Simulation summary

1. Pd₂LaSb [R-3m]: r²SCAN average partial charge on lanthanum by Bader partitioning 1.60 e, average partial charge on palladium by Bader partitioning -0.68 e, average partial charge on antimony by Bader partitioning -0.24 e
2. Sn₄InSr₂ [P2₁/m]: r²SCAN average partial charge on strontium by Bader partitioning 1.36 e, average partial charge on indium by Bader partitioning -0.19 e, average partial charge on tin by Bader partitioning -0.64 e
3. InLiI₂ [Pnma]: r2SCAN+rVV10 average partial charge on lithium by Bader partitioning 0.89 e, average partial charge on indium by Bader partitioning 0.64 e, average partial charge on iodine by Bader partitioning -0.76 e
4. MnZnBi₂O₆ [P4mm]: r2SCAN+U average partial charge on bismuth by Bader partitioning 1.95 e, average partial charge on zinc by Bader partitioning 1.36 e, average partial charge on manganese by Bader partitioning 1.94 e, average partial charge on oxygen by Bader partitioning -1.20 e
5. YCaRbBr₆ [P-31c]: r2SCAN+rVV10 average partial charge on rubidium by Bader partitioning 0.87 e, average partial charge on calcium by Bader partitioning 1.56 e, average partial charge on yttrium by Bader partitioning 2.10 e, average partial charge on bromine by Bader partitioning -0.76 e
6. CuPd₈Sr₃ [R3m]: r²SCAN average partial charge on strontium by Bader partitioning 1.35 e, average partial charge on palladium by Bader partitioning -0.52 e, average partial charge on copper by Bader partitioning 0.09 e
7. NbTa₂Ti [P4/mmm]: r²SCAN average partial charge on titanium by Bader partitioning 0.95 e, average partial charge on tantalum by Bader partitioning -0.45 e, average partial charge on niobium by Bader partitioning -0.06 e
8. La₆SbP₂Se₃ [C2/m]: r2SCAN+rVV10 average partial charge on lanthanum by Bader partitioning 1.61 e, average partial charge on antimony by Bader partitioning -1.63 e, average partial charge on phosphorus by Bader partitioning -1.87 e, average partial charge on selenium by Bader partitioning -1.43 e
9. BiCoYLa₂ [P4/mmm]: r2SCAN+rVV10 average partial charge on lanthanum by Bader partitioning 0.95 e, average partial charge on yttrium by Bader partitioning 1.54 e, average partial charge on cobalt by Bader partitioning -1.62 e, average partial charge on bismuth by Bader partitioning -1.81 e
10. Ca2CoIrN2 [Pmmm]: r²SCAN average partial charge on calcium by Bader partitioning 1.45 e, average partial charge on cobalt by Bader partitioning 0.23 e, average partial charge on iridium by Bader partitioning -0.20 e, average partial charge on nitrogen by Bader partitioning -1.47 e
11. GaAu₂Mg [P6₃/mmc]: r²SCAN average partial charge on magnesium by Bader partitioning 1.64 e, average partial charge on gold by Bader partitioning -1.09 e, average partial charge on gallium by Bader partitioning 0.54 e
12. C7H4O3S [P21/c]: r2SCAN+rVV10 average partial charge on carbon by Bader partitioning 0.34 e, average partial charge on hydrogen by Bader partitioning 0.24 e, average partial charge on oxygen by Bader partitioning -1.20 e, average partial charge on sulfur by Bader partitioning 0.30 e
13. WNiDyNaO₆ [P2₁]: r2SCAN+U average partial charge on sodium by Bader partitioning 0.89 e, average partial charge on dysprosium by Bader partitioning 2.22 e, average partial charge on nickel by Bader partitioning 1.38 e, average partial charge on tungsten by Bader partitioning 3.16 e, average partial charge on oxygen by Bader partitioning -1.27 e
14. TlGdCu2F8 [I422]: r2SCAN+U average partial charge on thallium by Bader partitioning 0.91 e, average partial charge on gadolinium by Bader partitioning 2.38 e, average partial charge on copper by Bader partitioning 1.41 e, average partial charge on fluorine by Bader partitioning -0.76 e
15. Fe₂Ti₃ [P4/mmm]: r²SCAN average partial charge on titanium by Bader partitioning 0.92 e, average partial charge on iron by Bader partitioning -1.38 e
16. TiYGe₃ [P6₃/mmc]: r²SCAN average partial charge on yttrium by Bader partitioning 1.74 e, average partial charge on titanium by Bader partitioning 1.18 e, average partial charge on germanium by Bader partitioning -0.97 e
17. Sb2Te2Se [R3m]: r2SCAN+rVV10 average partial charge on antimony by Bader partitioning 0.72 e, average partial charge on tellurium by Bader partitioning -0.40 e, average partial charge on selenium by Bader partitioning -0.64 e
18. ZnPd₂Sr₂ [Immm]: r²SCAN average partial charge on strontium by Bader partitioning 1.29 e, average partial charge on palladium by Bader partitioning -1.18 e, average partial charge on zinc by Bader partitioning -0.20 e
19. CuMnCr4Se8 [F-43m]: r²SCAN average partial charge on copper by Bader partitioning 0.50 e, average partial charge on manganese by Bader partitioning 1.15 e, average partial charge on chromium by Bader partitioning 1.25 e, average partial charge on selenium by Bader partitioning -0.83 e
20. ScTl₂CsI₆ [R3]: r2SCAN+rVV10 average partial charge on cesium by Bader partitioning 0.83 e, average partial charge on thallium by Bader partitioning 0.60 e, average partial charge on scandium by Bader partitioning 1.82 e, average partial charge on iodine by Bader partitioning -0.64 e
21. Hf₃Te₄ [C2/m]: r2SCAN+rVV10 average partial charge on hafnium by Bader partitioning 1.45 e, average partial charge on tellurium by Bader partitioning -1.09 e
22. tetragonal Cr₂FeO₄: r2SCAN+U average partial charge on iron by Bader partitioning 1.44 e, average partial charge on chromium by Bader partitioning 1.85 e, average partial charge on oxygen by Bader partitioning -1.29 e
23. Cu₅La₄Sb₈ [P4mm]: r²SCAN average partial charge on lanthanum by Bader partitioning 1.53 e, average partial charge on copper by Bader partitioning -0.11 e, average partial charge on antimony by Bader partitioning -0.70 e
24. rock-salt NaH: r²SCAN average partial charge on sodium by Bader partitioning 0.83 e, average partial charge on hydrogen by Bader partitioning -0.83 e
25. Ag₄La₃Ba [P4/mmm]: r²SCAN average partial charge on barium by Bader partitioning 1.09 e, average partial charge on lanthanum by Bader partitioning 1.33 e, average partial charge on silver by Bader partitioning -1.27 e
26. La₆P₃OS₂ [C2/m]: r2SCAN+rVV10 average partial charge on lanthanum by Bader partitioning 1.64 e, average partial charge on phosphorus by Bader partitioning -1.80 e, average partial charge on oxygen by Bader partitioning -1.48 e, average partial charge on sulfur by Bader partitioning -1.48 e
27. CsBr₂Cl₆ [C2/c]: r2SCAN+rVV10 average partial charge on cesium by Bader partitioning 0.89 e, average partial charge on bromine by Bader partitioning 0.16 e, average partial charge on chlorine by Bader partitioning -0.20 e
28. Ru₄NbSc₃ [I4/mmm]: r²SCAN average partial charge on scandium by Bader partitioning 1.50 e, average partial charge on niobium by Bader partitioning 1.12 e, average partial charge on ruthenium by Bader partitioning -1.41 e
29. Pd₂YSi [Pnma]: r²SCAN average partial charge on yttrium by Bader partitioning 1.77 e, average partial charge on palladium by Bader partitioning -0.90 e, average partial charge on silicon by Bader partitioning 0.03 e
30. K₂AlI₆O₁₈ [R-3]: r²SCAN average partial charge on potassium by Bader partitioning 0.90 e, average partial charge on aluminum by Bader partitioning 2.61 e, average partial charge on iodine by Bader partitioning 2.74 e, average partial charge on oxygen by Bader partitioning -1.16 e
31. CoFeMnV [F-43m]: r²SCAN average partial charge on vanadium by Bader partitioning 0.75 e, average partial charge on manganese by Bader partitioning 0.03 e, average partial charge on iron by Bader partitioning -0.20 e, average partial charge on cobalt by Bader partitioning -0.57 e
32. Bi₂O₃ [Fdd2]: r²SCAN average partial charge on bismuth by Bader partitioning 1.87 e, average partial charge on oxygen by Bader partitioning -1.25 e